formula  symmetry  functional  result
Ge₂MnS₁₄Y₆  P3  r²SCAN  elastic constant (C15) 1.3 GPa
LiP  P2₁/c  r²SCAN  elastic constant (C46) -2.0 GPa